crystal & space group & functional & remark & result \\
\hline
Mg4H2O5 & No. 164 & PET-OMAD-S+D3(BJ) (machine-learned potential) & - & conventional cell volume (Z = 1) 91.45 Å³ \\
cadmium zinc oxide (CdZnO2) & No. 160 & r²SCAN+rVV10 & - & conventional cell volume (hexagonal axes) 329.5 Å³; number of formula units Z 6 \\
strontium silver arsenide (SrAg6As2) & No. 123 & OFR2 & - & conventional cell volume (Z = 1) 175.0 Å³ \\
ZnGaBi & F-43m & r2SCAN meta-GGA & - & conventional cell volume (Z = 4) 289.7 Å³ \\
ThAgAsO & No. 139 & r2SCAN meta-GGA & - & conventional cell volume (Z = 4) 296.2 Å³ \\
molybdenum nitride (Mo6N7) & No. 225 & r2SCAN meta-GGA & - & conventional cell volume (Z = 4) 564.7 Å³; volume per atom 10.86 Å³ \\
titanium niobium carbide (Ti3NbC4) & No. 166 & GFN1-xTB (tight binding) & - & conventional cell volume (hexagonal axes, Z = 3) 224.9 Å³ \\
Pd6Cd & R-3 & GFN1-xTB (tight binding) & - & conventional cell volume (hexagonal axes) 342.6 Å³; number of formula units Z 3 \\
ZrSeS & No. 156 & r²SCAN+D4 & - & conventional cell volume 73.89 Å³; number of atoms in the cell 3 \\
intermetallic Sr8RhAg2 & No. 12 & r²SCAN+rVV10 & - & conventional cell volume 950.4 Å³; number of atoms in the cell 22 \\
TlScHfS4 & Cmc21 & r²SCAN+rVV10 & - & conventional cell volume (Z = 4) 618.0 Å³ \\
intermetallic LiNbIrIn & No. 216 & PET-OMat-S (machine-learned potential) & - & conventional cell volume (16 atoms) 258.3 Å³; volume per atom 16.15 Å³ \\
HfSi5C3Ge3 & No. 156 & DFT (PBEsol) & - & conventional cell volume (12 atoms) 177.9 Å³ \\
thallium protactinium oxide (TlPaO3) & No. 221 & r²SCANh & - & conventional cell volume (5 atoms) 83.35 Å³ \\
La3HfSb5 & P63/mcm & r2SCAN meta-GGA & - & conventional cell volume (Z = 2) 518.0 Å³; volume per atom 28.78 Å³ \\
Ti & No. 191 & SCAN+rVV10 & - & conventional cell volume (3 atoms) 50.72 Å³ \\
molybdenum vanadium oxide (Mo2VO6) & No. 136 & SevenNet-l3i5 (machine-learned potential) & doubtful: it relaxed to a cell whose proportions differ from the given one's by over 8% & conventional cell volume 207.8 Å³; number of formula units Z 2 \\
Na2H6GeO6 & No. 148 & SevenNet-l3i5 (machine-learned potential) & doubtful: it relaxed to a cell whose proportions differ from the given one's by over 8% & conventional cell volume (hexagonal axes, Z = 3) 394.8 Å³ \\
intermetallic Fe3RuOs4 & No. 38 & r2SCAN meta-GGA & - & conventional cell volume 208.2 Å³; number of formula units Z 2; volume per atom 13.01 Å³ \\
intermetallic TiCu7Au2 & No. 12 & r2SCAN meta-GGA & - & conventional cell volume 264.8 Å³; number of atoms in the cell 20 \\
sodium cadmium antimonide (NaCdSb) & No. 62 & MACE-MPA-0 (machine-learned potential) & - & conventional cell volume (Z = 4) 329.6 Å³ \\
AgSbS2 & No. 15 & r²SCAN+rVV10 & - & conventional cell volume 364.6 Å³; number of atoms in the cell 16 \\
SnGeSi6 & No. 160 & r2SCAN meta-GGA & - & conventional cell volume (hexagonal axes) 529.9 Å³; number of formula units Z 3 \\
titanium gallium boride (Ti2GaB6) & No. 166 & r²SCAN+rVV10 & - & conventional cell volume (hexagonal axes) 234.5 Å³; number of atoms in the cell 27; volume per atom 8.685 Å³ \\
Zr3ScCo8Al4 & Pm-3m & r2SCAN meta-GGA & - & conventional cell volume (16 atoms) 220.5 Å³ \\
CS2 & Pbcn & r²SCAN+D3(BJ) & - & conventional cell volume (12 atoms) 316.2 Å³ \\
intermetallic YGaSn & No. 189 & SevenNet-l3i5 (machine-learned potential) & - & conventional cell volume (Z = 3) 213.7 Å³ \\
Nb3C2 & P-3m1 & DFT (PBEsol) & - & conventional cell volume (5 atoms) 63.91 Å³ \\
AgSn2 & I4/mmm & DFT (PBEsol) & - & conventional cell volume 136.0 Å³; number of atoms in the cell 6 \\
InAl2NAs2 & P3m1 & r2SCAN meta-GGA & - & conventional cell volume (6 atoms) 120.8 Å³; volume per atom 20.13 Å³ \\
Cs2Ba2AsSb & No. 99 & r2SCAN meta-GGA & - & conventional cell volume 297.0 Å³; number of formula units Z 1 \\
simple cubic Bi & - & r²SCAN+D4 & - & conventional cell volume (1 atom) 34.05 Å³ \\